Simulation summary

Within HSE06, defect chalcopyrite HgIn<sub>2</sub>Te<sub>4</sub> is found to have a volume of the unit cell (Z = 2) of 506.8 Å³.
Zn<sub>4</sub>Ta<sub>2</sub>O<sub>9</sub> (No. 165) was studied in HSE06, where its volume of the unit cell equals 329.7 Å³, its number of atoms in the cell equals 30 and its volume per atom equals 10.99 Å³.
ZrSiO<sub>4</sub> (No. 65) was studied in rigid-ion Morse (force field), where its volume of the unit cell (12 atoms) equals 126.2 Å³.
elpasolite Cs<sub>2</sub>KInF<sub>6</sub> was studied in HSE06, where its volume of the unit cell (Z = 4) equals 817.2 Å³ and its volume per atom equals 20.43 Å³.
Rh<sub>4</sub>GeSb<sub>2</sub>P (No. 6) was studied in r2SCAN, where its volume of the unit cell equals 134.0 Å³ and its number of atoms in the cell equals 8.
Within r2SCAN, MgHg<sub>2</sub> (No. 139) is found to have a volume of the unit cell of 130.4 Å³ and a number of atoms in the cell of 6.
MgHg (No. 221) was studied in r2SCAN, where its volume of the unit cell equals 41.08 Å³ and its number of formula units Z equals 1.
Rb<sub>3</sub>NaU<sub>3</sub>Te<sub>8</sub> (No. 166) was studied in r2SCAN+rVV10, where its volume of the unit cell (hexagonal axes, Z = 3) equals 1774 Å³ and its volume per atom equals 39.42 Å³.
TiTaNb<sub>2</sub>Co<sub>8</sub> (No. 160) was studied in r2SCAN, where its volume of the unit cell (hexagonal axes, Z = 3) equals 440.6 Å³.
Within r2SCAN+D3(BJ)-ATM+SOC, Rb<sub>2</sub>ScInBr<sub>6</sub> (No. 148) is found to have a volume of the unit cell (hexagonal axes) of 1073 Å³ and a number of atoms in the cell of 30.
Zn<sub>3</sub>S<sub>2</sub>Te (No. 156) was studied in Stillinger-Weber (force field), where its volume of the unit cell equals 137.3 Å³ and its number of atoms in the cell equals 6.
Within rev-vdW-DF2, romarchite (SnO) is found to have a volume of the unit cell of 71.65 Å³ and a number of formula units Z of 2.
Within TM, InNiSb (No. 216) is found to have a volume of the unit cell (Z = 4) of 234.1 Å³.
ZrSn<sub>2</sub>PtS<sub>8</sub> (No. 12) was studied in PET-OMAD-S (machine-learned potential), where its volume of the unit cell (24 atoms) equals 530.5 Å³ and its volume per atom equals 22.11 Å³.
Bi4S3Te3 (P2/m) was studied in LDA, where its volume of the unit cell equals 287.6 Å³ and its number of formula units Z equals 1.
Within r2SCAN, MgTa<sub>4</sub>N<sub>3</sub> (No. 166) is found to have a volume of the unit cell (hexagonal axes, 24 atoms) of 301.0 Å³.